Calculated properties

Ba5Ga4Te4S7 (Imm2)
functional: r²SCAN+rVV10
E_above_hull: 0.0 meV atom⁻¹
cohesive energy: 4.34 eV per atom
crystallographic density Dx: 4.79 g/cm³
formation enthalpy with spin-orbit coupling: -1.596 eV per atom

Cs2Rb3AuP2 (cesium rubidium gold phosphide) (No. 194)
functional: r²SCAN+rVV10
E_above_hull: 1 meV atom⁻¹
cohesive energy: 2.34 eV per atom
crystallographic density Dx: 4.37 g/cm³
formation enthalpy with spin-orbit coupling: -0.473 eV per atom

LiTl2GdCl6 (P-1)
functional: r²SCAN+rVV10
E_above_hull: 29 meV atom⁻¹
cohesive energy: 3.84 eV per atom
crystallographic density Dx: 4.94 g/cm³
formation enthalpy with spin-orbit coupling: -1.956 eV per atom
experiment: LiTl2GdCl6 (phase not stated): density = 4.75 g/cm³ (single crystal, 10% Ce-doped)

Rb3MnF7 (rubidium manganese fluoride) (No. 127)
functional: r²SCAN+U
E_above_hull: 0.0 meV atom⁻¹
crystallographic density Dx: 3.93 g/cm³

C10H18O4 (No. 2)
functional: r²SCAN+rVV10
E_above_hull: 134 meV atom⁻¹
cohesive energy: 4.45 eV per atom
crystallographic density Dx: 1.30 g/cm³

PbZrB2O6 (No. 167)
functional: r2SCAN
E_above_hull: 10 meV atom⁻¹
cohesive energy: 6.49 eV per atom
crystallographic density Dx: 5.55 g/cm³
formation enthalpy with spin-orbit coupling: -2.664 eV per atom

LiMnSO4F (No. 2)
functional: r²SCAN+U
E_above_hull: 9 meV atom⁻¹
crystallographic density Dx: 3.09 g/cm³

GaRa2HP4O14 (No. 2)
functional: r2SCAN
E_above_hull: 0.0 meV atom⁻¹
cohesive energy: 5.37 eV per atom
crystallographic density Dx: 4.98 g/cm³
formation enthalpy with spin-orbit coupling: -2.576 eV per atom

SrCrP2O8 (No. 12)
functional: r²SCAN+U
E_above_hull: 11 meV atom⁻¹
crystallographic density Dx: 3.68 g/cm³

BaEu2ZnO5 (barium europium zinc oxide) (No. 62)
functional: r2SCAN
E_above_hull: 1 meV atom⁻¹
cohesive energy: 5.21 eV per atom
crystallographic density Dx: 7.48 g/cm³

K2S2O7 (C2/c)
functional: r2SCAN
E_above_hull: 0.0 meV atom⁻¹
cohesive energy: 4.31 eV per atom
crystallographic density Dx: 2.58 g/cm³
experiment: density = 2.512 g/cm³ (298 K)

Rb3Sc2TiSe6 (C2/m)
functional: r²SCAN+rVV10
E_above_hull: 23 meV atom⁻¹
cohesive energy: 4.38 eV per atom
crystallographic density Dx: 4.52 g/cm³